First-principles data

With GGA-PBE, we obtain for zinc-blende cadmium selenide (F-43m, no. 216) (remark: doubtful: it includes the strain energy of another functional's geometry) an E − EWZ of -1.49 meV/atom.

With DFT-LDA, we obtain for hexagonal cadmium sulfide (P6_3/mmc, no. 194) (remark: doubtful: it includes the strain energy of another functional's geometry) an E − EWZ of 123.5 meV/atom.

With PET-OMat-S (machine-learned potential), we obtain for ZnO (F-43m) an E − EWZ of 4.99 meV/atom.

With GGA-PBE, we obtain for zinc-blende beryllium oxide (remark: doubtful: it includes the strain energy of another functional's geometry) an E − EWZ of 6.90 meV/atom.